First-principles data

When NiPd4Se in C2/m is calculated with PBEsol+DMFT, the electronic specific heat coefficient is 21.720 mJ/(mol K²).
We ran PBEsol+DMFT on cubic Ta₃Ni in Pm3̄n and found that its electronic specific heat coefficient is 8.064 mJ/(mol K²).
When tetragonal PdSe in P4₂/mmc is calculated with PBEsol+DMFT, the electronic specific heat coefficient is 0.852 mJ/(mol K²).
We ran PBEsol+DMFT on cubic PbNiO₃ in Pm3̄m and found that its electronic specific heat coefficient is 10.545 mJ/(mol K²).
When tetragonal Sc₂RuIn in P4/mmm is calculated with PBEsol+DMFT, the electronic specific heat coefficient is 3.204 mJ/(mol K²).
We ran PBEsol+DMFT on rhombohedral Mg₂Co₃Ga in R3̄m (under biaxial strain of +2% in the (0001) plane) and found that its electronic specific heat coefficient is 98.28 mJ/(mol K²).
We ran PBEsol+DMFT on tetragonal TiCrAl₆ in P4/mmm and found that its electronic specific heat coefficient is 104.72 mJ/(mol K²).
We ran PBEsol+DMFT on tetragonal Ni₃Ir₄ in I4/mmm and found that its electronic specific heat coefficient is 26.614 mJ/(mol K²).
We ran PBEsol+DMFT on cubic TaZrMo₄ in F4̄3m and found that its electronic specific heat coefficient is 9.150 mJ/(mol K²).
We ran PBEsol+DMFT on NiCo2Cu2Al in Imm2 and found that its electronic specific heat coefficient is 54.954 mJ/(mol K²).
When tetragonal CoGaAl in P4₂/mmc is calculated with PBEsol+DMFT, the electronic specific heat coefficient is 4.539 mJ/(mol K²).
We ran PBEsol+DMFT on monoclinic NiPtAu₂Ag₄ in Pc ((2+2) SL) and found that its electronic specific heat coefficient is 16.512 mJ/(mol K²).
When rhombohedral Ti₃TaC₂N₂ in R3̄m (under biaxial strain of +2.25% in the (101̄0) plane) is calculated with PBEsol+DMFT, the electronic specific heat coefficient is 7.472 mJ/(mol K²).
When cubic TiCu₃ in Pm3̄m (in the unit cell of TiPd₃) is calculated with PBEsol+DMFT, the electronic specific heat coefficient is 29.024 mJ/(mol K²).
We ran PBEsol+DMFT on orthorhombic YZrCo₂Al in Imm2 and found that its electronic specific heat coefficient is 13.010 mJ/(mol K²).
We ran PBEsol+DMFT on rhombohedral TiTeH₂ in R3̄m (in the unit cell of HfTeH₂) and found that its electronic specific heat coefficient is 2.308 mJ/(mol K²).
When Zr4NiGaN2 in P-6m2 (-0.75% biaxial strain in the (0001) plane) is calculated with PBEsol+DMFT, the electronic specific heat coefficient is 17.744 mJ/(mol K²).
We ran PBEsol+DMFT on BaCoSi in P4/nmm and found that its electronic specific heat coefficient is 6.123 mJ/(mol K²).
When tetragonal Co₄InSn₂Sb in I4/mmm (in the unit cell of Ag₄InSn₂Sb) is calculated with PBEsol+DMFT, the electronic specific heat coefficient is 150.08 mJ/(mol K²).
When HgCoS2 in P63/mmc is calculated with PBEsol+DMFT, the electronic specific heat coefficient is 7.208 mJ/(mol K²).
When orthorhombic CrIrTe in Cmcm (under +2.4% shear between [010] and [001]) is calculated with PBEsol+DMFT, the electronic specific heat coefficient is 3.438 mJ/(mol K²).
When Ti6CrGa5 in Immm is calculated with PBEsol+DMFT, the electronic specific heat coefficient is 19.98 mJ/(mol K²).
When trigonal TiNi₂Si₆ in P3̄m1 is calculated with PBEsol+DMFT, the electronic specific heat coefficient is 10.323 mJ/(mol K²).
We ran PBEsol+DMFT on orthorhombic Ti₄Fe₂As₃ in Amm2 and found that its electronic specific heat coefficient is 55.368 mJ/(mol K²).